First-principles data

Crystal & Space group & System & Theory & Remark & Result \\
\hline
Pb$_6$GeSn$_5$ & P3m1, #156 & - & MS-B86bl & doubtful: it includes the strain energy of another functional's geometry & formation energy from the elements 0.18 eV/atom \\
Ga$_2$CuAsSe$_2$ & Cmc2$_1$, #36 & - & r2SCAN meta-GGA & without LO-TO splitting & maximum zone-center phonon frequency (no LO-TO splitting) 280 cm-1 \\
Ga$_2$Mn$_6$C & P4/mmm, #123 & - & r2SCAN meta-GGA & - & average volume per atom 13.3 Å^3/atom \\
SnRu$_4$Nb$_3$ & Pmma, #51 & - & r2SCAN meta-GGA & - & magnitude of the Ru spin magnetic moment with spin-orbit coupling 0.15 μB; total spin moment M$_{spin}$ with spin–orbit coupling (SOC) 0.63 μB per formula unit \\
LiCsSbCl$_6$ & P312, #149 & - & r2SCAN+rVV10 & - & electron effective mass in the ab plane 7.0 mₑ \\
4H-SiC & P63mc & -0.5% biaxial strain in the (10-10) plane & PET-MAD-S 1.6 (machine-learned potential) & - & ΔE vs. the undeformed cell 0.889 meV atom⁻¹; mean biaxial stress (tension positive) -2.668 GPa \\
beta-Ca$_3$N$_2$ & - & Ca-site vacancy, in the growth that favours it most & r2SCAN with HSE06 band edges & - & energy of formation for net charge +4 with the electron chemical potential at the VBM 2.00 eV; energy of formation for net charge +1 with the electron chemical potential at the VBM 2.75 eV; energy of formation for net charge -2 with the electron chemical potential at the VBM 5.89 eV \\
Cs$_2$GeCl$_6$ & Fm$\bar{3}$m, #225 & Cs-site vacancy, in the growth that favours it most & r2SCAN+rVV10 with HSE06 band edges & - & formation energy with the Fermi level at midgap 1.93 eV \\
half-Heusler IrTaGe & - & - & HSE06 hybrid DFT & - & lowest zone-centre optic mode frequency (negative when imaginary) 184.3 cm-1 \\
MnGe$_2$F$_6$ & C2/c, #15 & - & HSE06 hybrid DFT & - & theoretical bandgap energy 4.79 eV \\
KCs$_3$Te$_4$ & Immm, #71 & - & r2SCAN+rVV10 & - & electron density-of-states effective mass 1.6 mₑ; N$_C$ (300 K) 5e+19 per cm³; splitting between the lowest and second-lowest conduction bands 0.23 eV; m$_h$* 2.2 mₑ; effective hole mass for density of states calculations 2.4 mₑ; 300 K effective density of valence-band states N$_V$ 9.1e+19 per cm³ \\
ThLiKS$_3$ & Cmcm, #63 & - & r2SCAN+rVV10 & - & effective mass of electrons along the crystallographic a axis 0.71 mₑ; electron effective mass along the b axis 0.92 mₑ; c-axis electron effective mass 1.6 mₑ \\
IrVGe (311) surface & F$\bar{4}$3m, #216 & half a layer of Ir termination above Ge, from the bulk band edges & HSE06 hybrid DFT & - & valence band maximum below the vacuum level 5.00 eV \\
Al$_5$Sc$_3$O$_{12}$ & Ia$\bar{3}$d, #230 & - & HSE06+D3 & - & high-frequency dielectric constant 3.51; lowest optical phonon frequency ω$_{opt}$(Γ) 139 cm-1; highest optical phonon frequency for q → 0 including the nonanalytic term 951 cm-1 \\
KScSe2 & - & (11-20) film, about 14 Å thick (on the ordered crystal's own axes), with Rb for the outermost K & HSE06 hybrid DFT & - & theoretical minimum direct band gap 2.406 eV \\
BaMo$_2$O$_{16}$P$_4$ (001) surface & P2$_1$/c, #14 & O (out of MoO$_2$) termination above half a layer of O, half a layer of O$_2$P$_2$, half a layer of O, MoO (out of MoO$_2$) and OP, from the bulk band edges & HSE06 hybrid DFT & - & valence band maximum below the vacuum level 8.11 eV \\
NiCu$_6$GeS$_8$ & F$\bar{4}$3m, #216 & - & r2SCAN meta-GGA & - & plasma frequency 2.63 eV; square root of the mean-square Fermi velocity 2.58 ×10⁵ m/s; ρ·λ 20.1 ×10⁻¹⁶ Ω m²; spin polarization P of the electric current 25 % \\
rhombohedral KDyS$_2$ (10$\bar{1}$4) covered by hexagonal SrIn$_2$P$_2$ (10$\bar{1}$0) & - & - & r2SCAN+rVV10 with HSE06 band edges & 4f levels left out & VBO (SrIn$_2$P$_2$ relative to KDyS$_2$) 2.59 eV; CBO (SrIn$_2$P$_2$ relative to KDyS$_2$) 0.43 eV \\
BiRhBaSb & P4/nmm, #129 & - & r2SCAN+rVV10 & - & Rh magnetic moment 0.27 μB \\
Al$_3$CrZr$_2$ & P6$_3$/mmc, #194 & - & r2SCAN meta-GGA & - & elastic stiffness constant C$_{11}$ 228 GPa; elastic stiffness constant C$_{12}$ 55.5 GPa; elastic stiffness constant C$_{13}$ 60.7 GPa; elastic stiffness constant C$_{33}$ 232 GPa; elastic stiffness constant C$_{44}$ 96.2 GPa \\
Ca3AlN3 & P21/c & temperature: 300, grain: 20 & Boltzmann equation in PET-MAD, on a structure that the potential relaxed and DFT didn't & - & MLIP-BTE ⟨κ$_{lat}$⟩ at room temperature 3.18 W/mK; lattice thermal conductivity along the most conductive direction at room temperature from the Boltzmann transport equation with a machine-learned potential 3.55 W/mK; LTC in the most thermally resistive direction at room temperature from the phonon Boltzmann equation with MLIP force constants 2.78 W/mK; anisotropy factor κ$_{lat}$(max)/κ$_{lat}$(min) at room temperature from the BTE with MLIP force constants 1.28; isotopically pure mean κ$_L$ at room temperature (MLIP, BTE) 3.20 W/mK; average phonon broadening relative to mode frequency at room temperature from the BTE with a machine-learning force field 2.59 % \\
β-PbO$_2$ & - & - & r2SCAN meta-GGA & may be too low, without LO-TO splitting & ω$_{max}$ 642 cm-1 \\
USeBr & P$\bar{1}$, #2 & - & r2SCAN+rVV10 & - & magnetic polarization J 0.38 T \\
Cs2TcBr5Cl & I4mm & - & r2SCAN + spin-orbit coupling & - & Cl orbital moment for magnetization along the c axis 0.000 μB \\